Calculated properties

| Compound | Space group | System | Theory | Result |
|---|---|---|---|---|
| rhombohedral MgSi(BO3)2 | R-3 | temp. 300 K | r²SCAN | lattice thermal conductivity 25 W/(m K); isotopically pure lattice thermal conductivity 26 W/(m K); lattice thermal conductivity in 100 nm grains 17 W/(m K); lattice thermal diffusivity 9.0 mm²/s; isochoric heat capacity 2.81 MJ/(m³ K); heat capacity weighted anharmonic linewidth percent of frequency 0.69 |
| rhombohedral SrIrGa2 | R-3m | - | r²SCAN | states at Fermi level with spin-orbit coupling 0.35 per eV per atom |
| hexagonal VMoCo6 | P-6m2 | - | r²SCAN | Curie Weiss temperature -646 K |
| tetragonal Fe4STe3 | P4mm | - | PBEsol+DMFT | largest lasting moment of a d shell in the paramagnet 1.785 μB; largest instantaneous moment of a d shell 2.333 μB; mass enhancement of the quasiparticles 3.615 |